Calculated properties

When monoclinic Pb₃SnSSe₃ in Cm, no. 8 is calculated with vdW-DF3-opt1 (remark: doubtful: it includes the strain energy of another functional's geometry), the E_form is -0.6 eV per atom.
When MgIn2F4 in P42/mbc is calculated with derived from HSE06 and from an estimate of the branch point (r2SCAN+rVV10), the shifted CNL position E_CNL − EV is 0.54 eV.
We ran HSE06 on PdAu2F5 in C2/m (remark: doubtful: the k-mesh, or the interpolation on it, may be too coarse) and found that its average DOS within approximately ±0.2 eV of the Fermi level is 0.034 states/eV per atom.
We ran HSE06 on triclinic CuNb₂Br₂F₁₂ in P-1, no. 2 and found that its calculated lowest direct bandgap is 2.88 eV.
When trigonal Zr₃Mn₈Zn in P3m1, no. 156 is calculated with r2SCAN, the bulk elastic modulus is 77 GPa.
When hexagonal ordered W₀.₇₅Mo₀.₂₅Se₂ in P-6m2, no. 187 is calculated with r2SCAN+SOC (remark: The undoped crystal's own electrons and holes change the coefficient by 10 μV/K or more up to 10¹⁸ per cm³ at 900 K, and the second set's often at heavier doping and lower temperature too. Those values hang on the gap, and on giving electrons and holes the same relaxation time. r2SCAN usually makes a gap too narrow. HSE06 gives these bands a gap of 1.30 eV), the intrinsic Seebeck coefficient along the a axis at 600 K is -67 uV/K and the intrinsic Seebeck coefficient along the a axis at 900 K is 5 uV/K.
When O vacancy in Rb2Cd(SeO3)2 in R-3m is calculated with r2SCAN with HSE06 band edges, the (1-/2-) thermodynamic transition level above the valence band edge is 4.69 eV and the (1-/2-) thermodynamic transition level below the conduction band edge is 0.76 eV.
We ran SevenNet-0 (machine-learned potential) on tetragonal La₂AsSe in P4/mmm, no. 123 and found that its bulk elastic modulus is 69 GPa.
When C10H8N6O4Tl2 in P21/c is calculated with r2SCAN+rVV10, the C44 is 11.2 GPa, the C55 is 14.0 GPa, the C66 is 10.5 GPa, the C15 is -6.2 GPa, the C25 is -4.3 GPa and the C35 is -14.4 GPa.
When monoclinic InPuCl₄ in C2/c, no. 15 is calculated with r2SCAN+rVV10, the Pu magnetic moment is 4.69 Bohr magnetons.
We ran HSE06 on cubic ordered Rb₀.₂₅K₀.₇₅H in Pm-3m, no. 221 and found that its calculated bandgap energy is 4.1 eV.
We ran r2SCAN+rVV10 on melt-quenched amorphous Sn–Al–O (25.2 at.% Sn, 9.8 at.% Al and 65 at.% O) (remark: a learned potential made the glass) and found that its density is 5.868 g cm⁻³, its elastic modulus (E) is 135.369 GPa, its average cation CN is 5.559, its bond length averaged over all bonds is 2.010 Å and its formation energy per atom is -2.090 eV per atom.
We ran PBEsol on Si substituting for P in InAl4PAs4 in Cm (1 in 5) and found that its substitutional energy is 2.2 eV.
When orthorhombic AgGa₃Al₄ in Imm2, no. 44 is calculated with r2SCAN, the atomic volume is 17 Å^3/atom.
We ran r2SCAN+rVV10 on C15H15Cl5Cu5N3S3 in Cm and found that its bulk elastic modulus is 25 GPa.
We ran r2SCAN+SOC on holes in rhombohedral La₂O₃ in R-3c, no. 167 and found that its thermopower at 600 K for a doping level of 1e+18 cm⁻³ is 809 uV/K, its thermopower at 600 K for a doping level of 1e+19 cm⁻³ is 611 uV/K, its thermopower at 600 K for a doping level of 1e+20 cm⁻³ is 412 uV/K and its thermopower at 600 K for a doping level of 1e+21 cm⁻³ is 216 uV/K.
We ran r2SCAN on orthorhombic EuAg₂ in Imma, no. 74 and found that its intraband plasma frequency is 3.92 eV, its r.m.s. Fermi speed is 5.70 ×10⁵ m/s, its product of electrical resistivity ρ and carrier mean free path λ is 19.5 ×10⁻¹⁶ Ω m², its plasma frequency along the direction where it is lowest is 3.59 eV, its largest principal plasma frequency is 4.42 eV and its electrical resistivity times electron mean free path (ρ·λ) for transport along the best axis is 15.5 ×10⁻¹⁶ Ω m².
We ran r2SCAN on rhombohedral Sr₆Nb₇O₂₁ in R-3, no. 148 and found that its calculated bandgap energy is 0.0 eV.
When Mn2Pd3Ag in P4/mmm is calculated with r2SCAN, the largest on-site spin moment (sphere-integrated) is 4.09 Bohr magnetons.
We ran r2SCAN on triclinic Ba₂V₂O₇ in P-1, no. 2 and found that its highest infrared-active longitudinal optical mode frequency is 954 cm^-1.
When orthorhombic NbPdGeSi in Pmn2₁, no. 31 is calculated with PBEsol, the E_form is -0.3 eV per atom.
When a sheet of Pt4S3Se5 in Cm (1 layer) is calculated with HSE06+D3, the cleavage energy Ecl is 0.3 J/m².
We ran r2SCAN shifted to the HSE06 gap on orthorhombic LiSc₂TaN₄ in Fmm2, no. 42 and found that its calculated onset–gap separation (E_onset − E_gap) is 0.69 eV, its photon energy hν at the 10 per micron onset of direct absorption is 2.98 eV, its α_direct at λ = 589 nm is 1.1 per μm and its maximum theoretical PV efficiency for a 0.5-micrometer-thick absorber (direct absorption only) is 13.0 %.
When tetragonal YAg₆Ga₂ in P4/mmm, no. 123 is calculated with r2SCAN, the intraband plasma frequency is 5.59 eV, the r.m.s. Fermi speed is 7.51 ×10⁵ m/s, the product of electrical resistivity ρ and carrier mean free path λ is 12.4 ×10⁻¹⁶ Ω m², the plasma frequency along the direction where it is lowest is 5.54 eV, the largest principal plasma frequency is 5.69 eV and the electrical resistivity times electron mean free path (ρ·λ) for transport along the best axis is 12.2 ×10⁻¹⁶ Ω m².
We ran r2SCAN+rVV10 on the (610) surface of orthorhombic CoBr₂ in Pnma, no. 62 and found that its E_surf is 0.4 J/m².
When rhombohedral Li₂MgGeBr₆ in R3, no. 146 is calculated with r2SCAN+rVV10 shifted to the HSE06 gap, the photon energy hν at the 1 per micron onset of direct absorption is 4.26 eV, the calculated onset–gap separation (E_onset − E_gap) is 0.13 eV, the photon energy hν at the 10 per micron onset of direct absorption is 4.29 eV, the α_direct at λ = 589 nm is 0.00 per μm and the maximum theoretical PV efficiency for a 0.5-micrometer-thick absorber (direct absorption only) is 0.0 %.
When trigonal U₂PN₂ in P-3m1, no. 164 is calculated with r2SCAN, the intraband plasma frequency is 1.11 eV, the r.m.s. Fermi speed is 1.23 ×10⁵ m/s, the product of electrical resistivity ρ and carrier mean free path λ is 52.4 ×10⁻¹⁶ Ω m², the plasma frequency along the direction where it is lowest is 1.06 eV, the largest principal plasma frequency is 1.21 eV and the electrical resistivity times electron mean free path (ρ·λ) for transport along the best axis is 46.7 ×10⁻¹⁶ Ω m².
We ran r2SCAN+rVV10 shifted to the HSE06 gap on K3Tm2BiTe6 in C2/m and found that its refractive index along c* at a wavelength of 589 nm is 2.79, its real part of the refractive index for E ∥ b at 589 nm is 3.17 and its refractive index n along [100] at λ = 589 nm is 3.17.
We ran GFN1-xTB (tight binding) on tetragonal B₅N₄Sb in I-4m2, no. 119 and found that its atomic volume is 8 Å^3/atom.
When trigonal LiMnVF₆ in P321, no. 150 is calculated with r2SCAN+U, the dNN(V–F) is 1.93 Å, the dNN(Li–F) is 1.99 Å and the dNN(Mn–F) is 2.09 Å.
When Ta3Cr8Ga in P3m1 is calculated with r2SCAN, the magnetic moment is 0.0 μ_B/atom.
We ran r2SCAN on PdPt9In2 in P4/mmm and found that its bare conduction-electron plasma energy Ep is 3.91 eV, its lowest bare plasma energy over all polarisations is 3.35 eV, its lowest plasmon energy is 23.68 eV, its quasi-static Q_LSPR (−ε1/ε2) at 633 nm is 0.52, its opaque-surface solar absorptance α_sol is 31 % and its visible light transmission (VLT) through a 10 nm film is 20 %.